Compound & Space group & System & Theory & Remark & Result \\
\hline
TeO$_{2}$ glass & - & H interstitial defect, site-averaged & HSE & this method missed its lab check; a learned potential made the glass; only 3 of 6 sites gave a value & vertical level above valence band (charge -1 to 0) 0.79 eV; vertical level below conduction band (charge -1 to 0) 3.10 eV \\
PtAg$_{8}$ & I4/mmm & - & r²SCAN & - & bulk modulus 117 GPa \\
glassy iron-zirconium-boron (75 at.% Fe, 5 at.% Zr and 20 at.% B) & - & - & r²SCAN & a learned potential made the glass & density 7.289 g/cm³; formation energy 0.003 eV/atom \\
CaGa$_{2}$Se$_{2}$Te$_{2}$ & Cccm & - & GGA-PBEsol & - & elastic Debye temperature 194.6 K \\
Sr$_{2}$IrZn$_{2}$ & C2/m & - & r²SCAN & - & bulk modulus 43 GPa \\
C$_{8}$H$_{6}$Br$_{2}$HgN$_{4}$ & P2$_{1}$/c & - & r²SCAN & - & r2SCAN gap without the coupling 2.21 eV \\
Sr$_{4}$As$_{2}$O & I4/mmm & substitutional La on the Sr site, 4c site (0, 0.5, 0), most favorable growth conditions for this defect & r²SCAN+rVV10 with HSE06 band edges & - & formation energy with Fermi level in mid gap -0.46 eV \\
Ba2PbSn2O7 & I4/mmm & at 10 GPa & GAM & - & volume 14.8 Å³/atom \\
YPd2Sn2 & I4/mmm & - & r²SCAN & - & mean Bader basin volume (Y) 18.2 Å³; mean Bader basin volume (Pd) 21.9 Å³; mean Bader basin volume (Sn) 23.8 Å³ \\
CoFeF$_{5}$ & Immm & - & r²SCAN+U & - & electron density of states mass 34 m_e; effective density of conduction states at 300 K 5e+21 per cm³; distance to the next conduction band of its spin 0.02 eV; hole mass 42 m_e; hole density of states mass 29 m_e; effective density of valence states at 300 K 3.9e+21 per cm³ \\
Sr$_{6}$AmO$_{8}$ & Fm$\bar{3}$m & - & r²SCAN & - & formation energy -2.99 eV/atom \\
LiAl$_{3}$ & R$\bar{3}$m & (10$\bar{1}$4) slab & GGA-PBEsol & - & work function 3.92 eV \\
CH$_{7}$N$_{5}$O$_{3}$ & P$\bar{1}$ & - & HSE & - & calculated band gap 5.20 eV \\
Al$_{13}$AsP$_{10}$S$_{3}$ & P3 & (10$\bar{1}$0) slab & r²SCAN+rVV10 & may be polar & surface energy 1.15 J/m2 \\
WC-type ZrSe & - & - & the RPA on a reaction (on r²SCAN's orbitals) & - & mean voltage with Li down to 0.05 V by the RPA 0.62 V \\
Ce$_{2}$Pt$_{2}$Cd & P4/mbm & - & r²SCAN & - & largest spin moment within a sphere 0.85 μB; best other order less best altermagnet -40 meV per magnetic atom \\
LiNbO3-type ZnSnO3 & R3c & - & GGA-PBEsol & - & elastic constant C33 252.8 GPa; elastic constant C44 73.25 GPa; Poisson's ratio (Hill average) 0.316; longitudinal speed of sound in a polycrystal 6.496 km/s; transverse speed of sound in a polycrystal 3.371 km/s; elastic Debye temperature 501.5 K \\
Sr$_{2}$GeSe$_{3}$ & C2/c & - & r²SCAN+rVV10 & - & volume 28.4 Å³/atom \\
Al$_{3}$GaS$_{4}$Te$_{2}$ & Cm & - & SevenNet-0 (machine-learned potential) & - & lowest optical phonon at the zone centre (negative if imaginary) 24.37 cm⁻¹ \\
Fe2VGa & Fm-3m & Fe and V on each other's sites, charge: 0 & r²SCAN & - & energy to exchange two nearby atoms 0.73 eV \\
TiFePt$_{6}$ & P4/mmm & - & r²SCAN & - & resistivity times mean free path along worst axis 21.7 ×10⁻¹⁶ Ω m² \\
C$_{20}$H$_{32}$CdN$_{4}$O$_{6}$S$_{2}$ & P$\bar{1}$ & - & r²SCAN+rVV10 & - & calculated least direct gap 3.10 eV \\
BaRuGe & P4/nmm & - & r²SCAN+rVV10 & - & nearest neighbours (Ru–Ge) 2.49 Å; nearest neighbours (Ba–Ru) 3.26 Å \\
Cs$_{3}$KTe$_{2}$ & P$\bar{4}$m2 & - & r²SCAN+rVV10 & - & electrons per atom (filled shells, Cs 5p) 6.0; band centre from the valence band top (filled shells, Cs 5p) -8.52 eV; electrons per atom (filled shells, K 3p) 6.0; band centre from the valence band top (filled shells, K 3p) -14.15 eV; electrons per atom (filled shells, Te 5s) 1.8; band centre from the valence band top (filled shells, Te 5s) -8.93 eV \\